tetragonal Zr2Pt9Sb in P4/mmm, No. 123
functional: r²SCAN
lightness (L*): 80
a* (CIELAB colour): 1
colour coordinate b*: -2
CIELAB chroma C*: 2

orthorhombic LaPdAlGa in Amm2, No. 38, 1/1 superlattice
functional: r²SCAN
formation energy per atom: -0.82 eV/atom

CsCl-type HoMg(110)/rhombohedral GeTe(11-20) junction, fit 2
functional: r2SCAN+rVV10
remark: this method failed a lab check: work of separation
interfacial work of separation: 1.96 J/m²

triclinic C10H12N2O2S in P-1, No. 2
functional: r2SCAN+rVV10
C 2p electron count per atom (filled states): 2.7
occupied C 2p band centre relative to the VBM: -5.14 eV
H 1s electron count per atom (filled states): 0.7
occupied H 1s band centre relative to the VBM: -5.96 eV
O 2p electron count per atom (filled states): 4.5
occupied O 2p band centre relative to the VBM: -4.52 eV